Simulation summary

SbSeY2 in P4/mmm, No. 123; MACE-MPA-0 (machine-learned potential); shear modulus (Hill average): 37.33 GPa; Young's modulus (Hill average): 93.14 GPa; elastic constant C11: 104.9 GPa; elastic constant C12: 61.03 GPa; elastic constant C13: 14.54 GPa; elastic constant C33: 163.9 GPa
chromium sesquiselenide in P-31c, No. 163; r2SCAN; states at the Fermi level per eV per atom of its element (Cr 3d): 0.025; states at the Fermi level per eV per atom of its element (Se 4p): 0.041
Li4O5W in P-1, No. 2, for T = 300 K; r2SCAN; cubic forces at classical thermal displacements percent of harmonic: 17; four phonon percent of heat carrying phonons scattering: 13; tunnelling percent of conductivity: 27
Br6Cs2InLa in P21/c, No. 14; r2SCAN+rVV10; volume: 41 Å³/atom